Calculated properties

crystal & symmetry & method & result \\
\hline
zinc-blende SiGe & - & WC & volume of the conventional unit cell 171.5 Å³; number of atoms in the cell 8 \\
Mo4W5Ir3Pt3Al9 & P1 & PET-OMAD-S (machine-learned potential) & volume of the conventional unit cell 356.4 Å³; number of formula units Z 1 \\
cubic GaYO$_3$ & Pm-3m & mBEEF & volume of the conventional unit cell 54.73 Å³; number of atoms in the cell 5 \\
monoclinic TeCl$_3$ & Cm & LDA & volume of the conventional unit cell 431.3 Å³; number of formula units Z 4 \\